| compound | symmetry | method | unit cell volume (Z = 1) [Å³] |
|---|---|---|---|
| Nb5PS4 | P-6m2 | r2SCAN | 157.1 |